Computed values

1. Ti2TaC (space group P63/mmc), under 10 GPa pressure: PBEsol+DMFT Sommerfeld coefficient γ 9.280 mJ/(mol K²)
2. UScPo3 (space group Cmcm): r2SCAN+rVV10 E_coh 4.44 eV/atom, D(EF) 0.10 per eV per atom, unrenormalised electronic heat capacity coefficient 1.15 mJ/(mol K²), crystallographic density Dx 9.29 g/cm^3, ΔHf (incl. SOC) -0.792 eV/atom
3. Tc2O3F3 (space group R-3): r2SCAN distance to the convex hull 0.0 meV per atom, E_coh 4.95 eV/atom, D(EF) 0.35 per eV per atom, unrenormalised electronic heat capacity coefficient 6.64 mJ/(mol K²), crystallographic density Dx 4.58 g/cm^3
4. MgScNb2N4 (space group P2/m): r2SCAN distance to the convex hull 109 meV per atom, E_coh 6.20 eV/atom, D(EF) 0.39 per eV per atom, unrenormalised electronic heat capacity coefficient 7.28 mJ/(mol K²), crystallographic density Dx 6.06 g/cm^3
5. MnCoC (space group P21/c): r2SCAN distance to the convex hull 219 meV per atom, E_coh 5.10 eV/atom, D(EF) 0.51 per eV per atom, unrenormalised electronic heat capacity coefficient 3.60 mJ/(mol K²), crystallographic density Dx 7.17 g/cm^3
6. Bi3CoO7 (space group Ama2): r2SCAN+U 50 K vibrational entropy 26 J/(mol K), 100 K vibrational entropy 77 J/(mol K), 200 K vibrational entropy 175 J/(mol K), 298 K vibrational entropy 256 J/(mol K), 600 K vibrational entropy 427 J/(mol K), 1000 K vibrational entropy 562 J/(mol K)
7. LaCo2As2 (space group Fmmm): PBEsol+DMFT Sommerfeld coefficient γ 42.195 mJ/(mol K²)
8. MoPd3 (space group I4/mmm): PBEsol+DMFT Sommerfeld coefficient γ 9.312 mJ/(mol K²)
9. YCuZnAs2 (space group P3m1): r2SCAN 50 K vibrational entropy 21.0 J/(mol K), 100 K vibrational entropy 66.5 J/(mol K), 200 K vibrational entropy 137.5 J/(mol K), 298 K vibrational entropy 184.0 J/(mol K), 600 K vibrational entropy 269.0 J/(mol K), 1000 K vibrational entropy 332.0 J/(mol K)
10. copper(I) tetrathiomolybdate (Cu2MoS4) (space group P-42m): r2SCAN+rVV10 50 K vibrational entropy 23.1 J/(mol K), 100 K vibrational entropy 65.8 J/(mol K), 200 K vibrational entropy 143.5 J/(mol K), 298 K vibrational entropy 201.6 J/(mol K), 600 K vibrational entropy 315.7 J/(mol K), 1000 K vibrational entropy 402.5 J/(mol K)
11. Ba2GaSb2 (space group Ibam): r2SCAN+rVV10 distance to the convex hull 63 meV per atom, E_coh 3.61 eV/atom, D(EF) 0.38 per eV per atom, unrenormalised electronic heat capacity coefficient 4.50 mJ/(mol K²), crystallographic density Dx 5.39 g/cm^3, ΔHf (incl. SOC) -0.995 eV/atom
12. PdPt5 (space group C2/m): PBEsol+DMFT Sommerfeld coefficient γ 25.164 mJ/(mol K²)
13. CrIr2Al8 (space group Immm): r2SCAN distance to the convex hull 32 meV per atom, E_coh 4.79 eV/atom, D(EF) 0.12 per eV per atom, unrenormalised electronic heat capacity coefficient 3.1 mJ/(mol K²), crystallographic density Dx 6.68 g/cm^3, ΔHf (incl. SOC) -0.559 eV/atom
14. β-Ti6Sn5: a learned potential, harmonic, at constant volume, without any electrons' part, on a structure that the potential relaxed and DFT didn't lattice specific heat Cv at 298 K (harmonic phonons, ML potential) 257 J/(mol K)
15. Au8Ge2Bi (space group C2/m): r2SCAN distance to the convex hull 105 meV per atom, E_coh 3.30 eV/atom, D(EF) 0.36 per eV per atom, unrenormalised electronic heat capacity coefficient 9.3 mJ/(mol K²), crystallographic density Dx 14.48 g/cm^3, ΔHf (incl. SOC) 0.113 eV/atom
16. MnB4 (space group Immm): PBEsol+DMFT Sommerfeld coefficient γ 10.570 mJ/(mol K²)